First-principles data

Formula  Functional  Work of separation [J/m²]  Shortest film–substrate distance [Å]  Potential step due to the interface dipole [eV]
P63/mmc BaNiO3(10-10)/Immm Li2PdO2(001) junction  r2SCAN+rVV10  1.20  1.96  -1.33
P212121 KAs(001)/P-3m1 MgBr2(0001) junction  r2SCAN+rVV10  0.164  3.26  -0.256